Calculated properties

* HfNi2IrB2 (P6222): r2SCAN meta-GGA volume per atom 10.8 Å³/atom
* MgZn2-type CrBe2 (10-10) surface, t_film = 10.9 Å: vdW-DF-cx (remark: doubtful: it includes the strain energy of another functional's geometry) surface energy σ 4.05 J/m^2
* CaHgIn2 (Cmcm): anisotropic Eliashberg theory in PBEsol anisotropic Eliashberg T_c 1.2 K
* PSF3 (thiophosphoryl trifluoride) (P-3m1): r²SCAN+rVV10 heat of formation -2.11 eV/atom
* ordered Ba0.5Sr0.5PtAs (P-3m1): DFT (PBEsol) theoretical energy gap 0.00 eV
* MoTaTiO6 (P-31m): r²SCAN+U ρ_calc 6.94 g cm⁻³
* Cu2LuGdGe2 (P3m1): r2SCAN meta-GGA heat of formation -0.71 eV/atom
* B2O3 (boric oxide) (P212121): r2SCAN meta-GGA heat of formation -2.47 eV/atom [measured: B2O3 (hexagonal, P3121): formation enthalpy -1273.5 kJ/mol (298 K)]